- RhLiSe2 (R-3m, rhombohedral): PBEsol softest optical mode frequency at q = 0 (negative if unstable) 133.7 cm⁻¹, strong-absorption onset (α = 10 μm⁻¹) 1.031 eV, reflectance at 589 nm 45.97 %, refractive index at 589 nm 3.765, k (589 nm) 2.273, refractive index at 193 nm 1.865
- ordered CuBr1.5Cl0.5 (C2/m, monoclinic): r²SCAN+U+rVV10 energy above hull (E_hull) 8 meV/atom, D_calc 4.66 g/cm^3